DFT results

La12Ni6O25 in C222 was studied in r2SCAN+U (remark: metallic, and in good metals electrons carry most of the heat), where its bulk over shear modulus equals 2.20, its longitudinal sound speed equals 5.80 km/s, its transverse sound speed equals 3.09 km/s, its mean sound speed equals 3.45 km/s, its Debye temperature equals 433 K and its minimum lattice thermal conductivity equals 1.2 W/(m K). Within HSE06, ordered GeSe0.5Te0.5 in Pm is found to have an onset of strong absorption (10 per μm) of 1.154 eV, a reflectance at 589 nm of 42.90 %, a refractive index at 589 nm of 4.417, an extinction coefficient at 589 nm of 1.263, a refractive index at 193 nm of 1.008 and an extinction coefficient at 193 nm of 2.366. Within LAK, TaW4Mo in P-3m1 is found to have a calculated band gap of 0.00 eV. La3Pd5 in P-62m was studied in r2SCAN, where its states at the Fermi level equals 0.39 per eV per atom. Zr6VAs2 in P-62m was studied in r2SCAN + SOC, where its orbital moments (spins along b, V) equals -0.019 μB. Within r2SCAN+rVV10, Ni(001) in contact with TiO2-ended SrTiO3(001) (cubic perovskite structure) is found to have a spacing of 1.87 Å. Y3InO in Pm-3m was studied in r2SCAN, where its density equals 6.077 g/cm³, its mean distance to the nearest neighbour equals 2.583 Å, its lattice constant a equals 4.771 Å and its mean distance from the In site to its 12 nearest neighbours equals 3.374 Å. In3S4 in Fd-3m was studied in r2SCAN, where its rms displacement along one axis at 0 K (In) equals 0.045 Å and its rms displacement along one axis at 0 K (S) equals 0.057 Å. Li2O(111) [Fm-3m] covered by CaO(100) [Fm-3m] was studied in r2SCAN+rVV10, where its work of separation equals 0.526 J/m², its shortest distance across equals 1.98 Å and its interface dipole equals 0.306 eV. SrPdF5 in C2/c was studied in r2SCAN shifted to the HSE06 gap, where its calculated onset above band gap equals 0.20 eV, its onset of direct absorption at 10 per μm equals 3.09 eV, its direct absorption at 589 nm equals 0.00 per μm and its efficiency of an ideal solar cell 0.5 μm thick by direct absorption equals 3.5 %. Within EV93, CuC2N3 in Cmcm is found to have a mean electronic relative permittivity of 3.714 and a long-wavelength refractive index (mean over directions) of 1.927. Within r2SCAN, K2VI5Br in I4mm is found to have a formation energy of -1.24 eV per atom. Measurements on CaRuO3 (perovskite, Pnma) find a Curie-Weiss temperature of -138 K. CaRuO3 in R-3c was studied in r2SCAN, where its Curie temperature equals 499 K, its mean field temperature equals 702 K, its Curie Weiss temperature equals 702 K and its magnon bandwidth equals 384 meV. Zn incorporated on the Co sublattice (Zn_{Co}) (next to 9 Co and 3 Ir) in IrCo5 in P-62m (1 in 30) was studied in PBEsol, where its density of states within about 0.4 eV of the Fermi level equals 1.198 states/eV per atom, its spin polarisation near the Fermi level equals -11.55 % and its largest spin moment on one atom equals 1.691 μB. Cd4Al6MoO16 in I-43m was studied in r2SCAN (remark: signs depend on the cell's orientation), where its second-harmonic coefficient (d14) equals 0.65 pm/V. Within r2SCAN, Sr2CoRu3Si4 in P-4m2 is found to have an interband ε2 (3 eV) of 9.9 and an interband ε2 (5 eV) of 8.1. Within r2SCAN+rVV10, Cd3BeTe4 in I-42m is found to have a hole mass (in the ab plane) of 0.55 m_e and a hole mass (along c) of 0.54 m_e. Within HSE06, Ti substituting for In in In2Ga2PAs3 in Amm2 (1 in 8) is found to have a calculated widest gap near the Fermi level of 1.096 eV, a calculated gap between filled and empty levels of 1.096 eV, a net spin moment of the cell of 1 μB and a largest spin moment on one atom of 0.873 μB. Within r2SCAN, ordered SrScIn0.75Ga0.25 in I4mm is found to have a volume of 31.5 Å³ per atom. Ta6VMo5 in Immm was studied in r2SCAN, where its sizes of spin moments (with spin-orbit coupling, V) equals 1.56 μB. VIr3 in P63/mmc was studied in OFR2 (remark: doubtful: it includes the strain energy of another functional's geometry), where its formation energy equals -0.53 eV per atom. Within r2SCAN, Tl3AsO4 in P63 is found to have an electrons per atom (filled shells, As 4p) of 1.2, a band centre from the valence band top (filled shells, As 4p) of -4.89 eV, an electrons per atom (filled shells, O 2p) of 4.9 and a band centre from the valence band top (filled shells, O 2p) of -2.73 eV. NaAuHPS4 in P1 was studied in SevenNet-l3i5 (machine-learned potential), where its elastic Debye temperature equals 114.6 K. C11H6O4 in P-1 was studied in r2SCAN+rVV10, where its mean Bader charge (C) equals 0.37 e, its mean Bader charge (H) equals 0.11 e and its mean Bader charge (O) equals -1.17 e. P42/mnm SnO2(101) on P21 Te2O5(10-1), fit 4 was studied in r2SCAN+rVV10, where its work of separation equals 2.00 J/m², its shortest distance across equals 2.02 Å and its interface dipole equals -0.0635 eV. LiH2I in P21/m was studied in HSE06+BSE (remark: doubtful: the k-points may have missed a band edge, or a crossing of bands), where its binding energy of the lowest direct exciton equals 1.188 eV. AuBiTe2 in R-3m was studied in GAM (remark: without LO-TO splitting), where its highest zone-center phonon frequency equals 100 cm⁻¹. Within r2SCAN+U shifted to the HSE06 gap, NaYMnWO6 in P21 is found to have an onset of direct absorption at 1 per μm of 3.46 eV, a calculated onset above band gap of 0.01 eV, an onset of direct absorption at 10 per μm of 3.58 eV, a direct absorption at 589 nm of 0.00 per μm and an efficiency of an ideal solar cell 0.5 μm thick by direct absorption of 1.4 %. A F interstitial defect (F_{i}) in AgZn3InS5 in P1 was studied in the study of a defect (r2SCAN, against HSE06's band edges), where its defect's formation energy in mid-gap, under the growth that favours it equals 0.76 eV and its interstitial's formation energy in mid-gap, from its element equals -2.29 eV. Within r2SCAN, Pd2Au6Ga in P-1 is found to have a plasma frequency of 6.64 eV, a rms Fermi velocity of 9.26 ×10⁵ m/s, a resistivity times mean free path of 10.7 ×10⁻¹⁶ Ω m², a lowest plasma frequency of 6.34 eV, a highest plasma frequency of 6.99 eV and a resistivity times mean free path along best axis of 9.85 ×10⁻¹⁶ Ω m². YGe6Te2(0001) surface in R-3m was studied in r2SCAN, where its work function equals 5.68 eV. Within HSE06+BSE, NaClF2 in R-3m is found to have a binding energy of the lowest direct exciton of 3.832 eV.